A neutral vacancy on the oxygen sublattice (v<sub>O</sub>) in monoclinic VIrO<sub>5</sub> [No. 15] (lattice site 4e, (x, y, z) = (0, 0.95, 0.25), at the O-rich chemical potential) was studied in r²SCAN, where its unrelaxed formation energy equals 3.58 eV.